First-principles data

With r2SCAN, we obtain for Ag2HfS3 (space group C2/m) a unit cell volume (Z = 4) of 478.1 Å³ and a volume per atom of 19.92 Å³.